Task: estimate the PBEsol result for YNi2SiAs in Fmm2, No. 42.
Answer: unit cell volume 298.8 Å³ and number of formula units Z 4

Task: estimate the PBEsol result for SrFeCoSi2 in F222, No. 22.
Answer: cell volume V 321.3 Å³ and number of atoms in the cell 20

Q: What does r2SCAN give for HfZrCo2B6 in C2/m, No. 12?
A: The cell volume V is 368.2 Å³ and the number of formula units Z is 4.

Q: What does r2SCAN give for ScTaP in P4/nmm, No. 129?
A: The unit cell volume is 103.9 Å³, the number of atoms in the cell is 6 and the volume per atom is 17.32 Å³.

Q: What does r2SCAN+rVV10 give for LaTh2Ni2 in Cmmm, No. 65?
A: The volume of the unit cell (10 atoms) is 244.7 Å³.

Task: estimate the r2SCAN result for Ta2IrRu5Si4 in I4/mmm.
Answer: volume of the unit cell (Z = 2) 324.7 Å³

Q: What does PBE+U give for CuVO2F2 in P21/c, No. 14?
A: The unit cell volume is 262.8 Å³, the number of formula units Z is 4 and the volume per atom is 10.95 Å³.

Q: What does r2SCAN give for Fe2CoAs in F-43m?
A: The cell volume (16 atoms) is 185.9 Å³.

Q: What does r2SCAN give for BaCaPd4Si4 in P4/mmm, No. 123?
A: The volume of the conventional unit cell is 193.5 Å³, the number of formula units Z is 1 and the volume per atom is 19.35 Å³.

Q: What does HSE06 give for CsCd2BO3BrCl in R3, No. 146?
A: The volume of the conventional unit cell (hexagonal axes, 27 atoms) is 760.8 Å³.

Q: What does PBEsol give for YZrZn2 in P4/mmm, No. 123?
A: The unit cell volume is 78.62 Å³ and the number of formula units Z is 1.

Q: What does r2SCAN give for Al3V3N8 in P-6?
A: The cell volume is 173.8 Å³, the number of formula units Z is 1 and the volume per atom is 12.41 Å³.